Computed values

stannite Cu<sub>2</sub>ZnSiTe<sub>4</sub>(102) surface [I-42m] by r2SCAN -> γ<sub>surf</sub> 0.4 J/m^2
InTeS [Cmcm], (010) surface, 13.8 Å film by mBEEF (remark: doubtful: it includes the strain energy of another functional's geometry) -> γ<sub>surf</sub> 0.5 J/m^2